With r²SCAN+rVV10 with HSE06 band edges, we obtain for fcc Au (111) deposited on α-SnWO₄ (010) (remark: this method failed a lab check: a barrier's change between two metals on one substrate) an n-type Schottky barrier height of 0.327 eV and a p-type Schottky barrier height of 1.45 eV.
Calculations on the TiS₃ monolayer/1T-TaSe₂ interface with r²SCAN+rVV10 with HSE06 band edges (remark: this method failed a lab check: a barrier's change between two contacts, against spectra) yield an n-type Schottky barrier height of 0.428 eV and a p-type Schottky barrier height of 0.687 eV.
Calculations on P-6m2 NbN(10-11) on P63/mmc MoS2(0001) with r²SCAN+rVV10 with HSE06 band edges (remark: this method failed a lab check: a barrier's change between two metals on one substrate) yield an n-type Schottky barrier height of 0.57 eV and a p-type Schottky barrier height of 0.88 eV.
With r²SCAN+rVV10 with HSE06 band edges, we obtain for fcc Rh (111) deposited on trigonal SiO₂ (101̄0) (remark: this method failed a lab check: a barrier's change between two metals on one substrate) an n-type Schottky barrier height of 3.98 eV and a p-type Schottky barrier height of 3.88 eV.
Calculations on a ZrSi contact on c-BN (110) with r²SCAN with HSE06 band edges (remark: this method failed its lab check) yield an n-type Schottky barrier height of 3.01 eV and a p-type Schottky barrier height of 2.77 eV.
Calculations on Fm-3m NbN(100) on Fm-3m YN(100) with r²SCAN+rVV10 with HSE06 band edges (remark: this method failed a lab check: a barrier's change between two metals on one substrate) yield an n-type Schottky barrier height of -0.24 eV and a p-type Schottky barrier height of 1.31 eV.
Calculations on monoclinic Ni₃Sn₄ (201̄) deposited on orthorhombic CaH₂ (001) with r²SCAN+rVV10 with HSE06 band edges (remark: this method failed a lab check: a barrier's change between two metals on one substrate) yield an n-type Schottky barrier height of 1.54 eV and a p-type Schottky barrier height of 2.59 eV.
Calculations on tetragonal MoO₂ (100) deposited on cubic ZnS (110) with r²SCAN+rVV10 with HSE06 band edges (remark: this method failed a lab check: a barrier's change between two metals on one substrate) yield an n-type Schottky barrier height of 2.90 eV and a p-type Schottky barrier height of 0.506 eV.
With r²SCAN+rVV10 with HSE06 band edges, we obtain for orthorhombic Cu₂SnTe₃ (010) deposited on orthorhombic CaSO₄ (100) (remark: this method failed a lab check: a barrier's change between two metals on one substrate) an n-type Schottky barrier height of 3.95 eV and a p-type Schottky barrier height of 4.27 eV.
Calculations on GaN covered by Al₂Sr₂O₅ with r²SCAN with hybrid band edges (remark: a learned potential made the glass; this method failed a lab check: barrier for electrons) yield a conduction-edge offset (Al₂Sr₂O₅ relative to GaN) of 2.009 eV.
Calculations on Pm-3m CuAu3(111) on R-3m MgB9N(0001) with r²SCAN+rVV10 with HSE06 band edges (remark: this method failed a lab check: a barrier's change between two metals on one substrate) yield an n-type Schottky barrier height of 1.43 eV and a p-type Schottky barrier height of 0.92 eV.
Calculations on fcc Ag (111) deposited on cubic Cu₃TaS₄ (110) with r²SCAN+rVV10 with HSE06 band edges (remark: this method failed a lab check: a barrier's change between two metals on one substrate) yield an n-type Schottky barrier height of 1.43 eV and a p-type Schottky barrier height of 1.42 eV.